Within LDA, the neutral point defect V_Y (14-fold site) in In2NiY6 in P-62m (27 atoms per supercell, pure elements as reference) (remark: doubtful: it includes the strain energy of another functional's geometry) is found to have an energy of formation of 2.5 eV.

Within HSEsol, the (100) surface of LiMgBN2 in I-4m2 (7.6 Å film) is found to have a surface electron affinity χ of 2.0 eV.

Within r2SCAN, Sn2Al3Y3 in Cmcm is found to have a λ_dip (reflectance) of 520 nm and a reflectance at the dip of 50 %.

SrRu2Pb2 in I4/mmm was studied in PBEsol, where its volume per atom equals 24 A^3/atom.

hafnium magnesium oxide glass (Hf0.84Mg0.16O1.84) was studied in r2SCAN+rVV10 (remark: a learned potential made the glass), where its Cahill-Pohl minimum thermal conductivity at room temperature equals 0.93 W/m·K, its Cahill-Pohl minimum thermal conductivity at high temperature equals 1.0 W/m·K, its longitudinal elastic wave speed equals 4.81 km/s and its shear wave velocity equals 2.52 km/s.

Ir2NiY4 in R-3m was studied in r2SCAN, where its plasma energy equals 4.12 eV, its root mean square (RMS) electron velocity on the Fermi surface equals 5.54 ×10⁵ m/s, its ρ·λ equals 16.6 ×10⁻¹⁶ Ω m², its minimum plasma frequency equals 3.94 eV, its ħω_p (max) equals 4.20 eV and its ρλ product along the best axis equals 16.2 ×10⁻¹⁶ Ω m².

CdI2-type VI2 was studied in r2SCAN+U+rVV10, where its ΘCW equals 8.8 K. Measurements on it find a Curie-Weiss temperature of -143 K (CdI2 type, magnetic susceptibility).

BaPdI4O12 in P1 was studied in r2SCAN, where its Ba 5p electron count per atom (filled states) equals 5.9, its mean energy of the filled barium 5p states measured from the valence band edge equals -10.81 eV, its Pd 4d electron count per atom (filled states) equals 8.5, its mean energy of the filled palladium 4d states measured from the valence band edge equals -1.20 eV, its I 5p electron count per atom (filled states) equals 2.2 and its mean energy of the filled iodine 5p states measured from the valence band edge equals -5.66 eV.

The (10-11) surface of YNi3Si2 in P6/mmm was studied in r2SCAN, where its surface energy σ equals 1.9 J/m2.

Within r2SCAN, W7Ti in P4/mmm is found to have a formation energy of -0.1 eV/atom.

Within r2SCAN+U, CrLiNaCl6 in P312 is found to have an electric field gradient asymmetry η at the chromium nucleus of 0.00, a Cr quadrupolar coupling magnitude of 7.27 MHz, a max. NQR freq. (Cr) of 3.63 MHz, a zz component of the Cl electric-field-gradient tensor in its principal axis system of 10.8 ×10²¹ V/m², an electric field gradient asymmetry η at the chlorine nucleus of 0.61 and a Cl quadrupolar coupling magnitude of 21.4 MHz.

Within PBEsol+DMFT, Fe2CuS3 in Pnma is found to have a highest long-lived on-site d-electron moment in the paramagnetic (PM) phase of 0.527 μB and a max. instantaneous d moment of 1.872 μB.

Within r2SCAN+U shifted to the HSE06 gap, CaNi2O5 in Pmmn is found to have a calculated onset energy in excess of the band gap Eg of 0.06 eV, a direct optical absorption onset E_onset at 10 μm⁻¹ of 1.99 eV and an ideal PCE at 0.5 μm absorber thickness (direct transitions only) of 24.3 %.

La2Pd4Si3P in P4mm was studied in r2SCAN, where its average volume of lanthanum atoms by Bader partitioning equals 20.4 Å³, its average volume of palladium atoms by Bader partitioning equals 18.6 Å³, its average volume of silicon atoms by Bader partitioning equals 15.5 Å³ and its average volume of phosphorus atoms by Bader partitioning equals 19.4 Å³.

The neutral point defect V_Sc (11-fold site) in Sc5Ge3 in Fmmm (32 atoms per supercell) was studied in r2SCAN, where its D(E) averaged from about 0.4 eV below to about 0.4 eV above EF equals 0.844 states/eV per atom.

Within r2SCAN+U+rVV10, MnAgI4 in I-4 is found to have a volume per atom of 36 A^3/atom.

Within r2SCAN+rVV10 shifted to the HSE06 gap, CuTl2KCl5 in Ibam is found to have a calculated onset energy in excess of the band gap Eg of 0.02 eV, a direct optical absorption onset E_onset at 10 μm⁻¹ of 1.25 eV, a direct absorption coefficient at 589 nm of 5.4 per μm and an ideal PCE at 0.5 μm absorber thickness (direct transitions only) of 32.3 %.

spinel Cr2CoO4 in Fd-3m was studied in PBEsol+DMFT at 600 K, where its magnetic-ion character at the poorer band edge in DMFT, set to 0 if gapless or if a wide band determines the gap equals 68 %.

Tb2SmRb3S6 in C2/m was studied in HSE06 (remark: 4f levels left out), where its calculated minimum vertical gap between the valence and conduction bands equals 3.54 eV.

Within LDA, SrGeS2 in R-3m (remark: without LO-TO splitting) is found to have an ω_max(Γ) of 258 cm⁻¹.

UK2Br4F2 in C2/m was studied in HSE06, where its calculated minimum vertical gap between the valence and conduction bands equals 3.40 eV.

Within HSE06, MnSrO3 in Pm-3m is found to have a size of the largest magnetic moment inside any manganese atomic sphere of 2.54 μB. When MnSrO3 (Pm-3m) is measured, the ordered moment is 2.6 μB (cubic, for Mn, 77 K).

InNi5 in Cmmm was studied in r2SCAN, where its elastic modulus c11 equals 251 GPa, its elastic modulus c12 equals 149 GPa, its elastic modulus c13 equals 150 GPa, its elastic modulus c22 equals 235 GPa, its elastic modulus c23 equals 154 GPa and its elastic modulus c33 equals 242 GPa.

Within r2SCAN, Ni14MoNb in P4/mmm is found to have a zz component of the Nb electric-field-gradient tensor in its principal axis system of -0.65 ×10²¹ V/m², an electric field gradient asymmetry η at the niobium nucleus of 0.00, a Nb quadrupolar coupling magnitude of 5.04 MHz, a max. NQR freq. (Nb) of 0.840 MHz, a zz component of the Mo electric-field-gradient tensor in its principal axis system of 1.57 ×10²¹ V/m² and an electric field gradient asymmetry η at the molybdenum nucleus of 0.00.

CuLu2BaO5 in Pnma was studied in r2SCAN+U, where its Cu 3d electron count per atom (filled states) equals 9.2, its mean energy of the filled copper 3d states measured from the valence band edge equals -3.63 eV, its O 2p electron count per atom (filled states) equals 5.1 and its mean energy of the filled oxygen 2p states measured from the valence band edge equals -2.19 eV.

Zr9Si7O32 in I-42m was studied in r2SCAN, where its magnetic moment equals 0.0 μB per atom.

Within MACE-MPA-0 (machine-learned potential), GaCd2AgO4 in I-42m (remark: without LO-TO splitting) is found to have an ω_max(Γ) of 588 cm⁻¹.

PdBa in Cmcm was studied in r2SCAN, where its pressure coefficient of the highest-frequency mode equals 4.4 cm-1/GPa, its Grüneisen parameter γi of the highest-wavenumber mode equals 1.30, its smallest Gruneisen parameter of phonon modes at 50 cm-1 and above equals 0.2 and its K equals 33 GPa.

Within r2SCAN, Ir4CaP3 in P4/mmm is found to have a B0 of 178 GPa.

Within HSE06, C11H13ClN2O in P-1 is found to have a calculated minimum vertical gap between the valence and conduction bands of 3.98 eV and a calculated electronic band gap Eg with SOC included of 3.98 eV.

PdSr3Ba2 in Immm was studied in r2SCAN, where its B0 equals 13 GPa.

Within HSE06, the point defect V_O in ZrSrO3 in Pnma (Wyckoff position 4c at (0.48, 0.25, 0.57)) (remark: further charges may be stable) is found to have a charge-state transition level (2+/+) referenced to the VBM of 3.60 eV, a charge-state transition level (2+/+) under the CBM of 1.71 eV, a charge-state transition level (+/0) referenced to the VBM of 4.50 eV and a charge-state transition level (+/0) under the CBM of 0.81 eV.